First-principles data

Cs<sub>3</sub>NpSn<sub>2</sub>Te<sub>6</sub> in #12 / r2SCAN+rVV10 / unit-cell volume (Z = 2): 952.8 Å³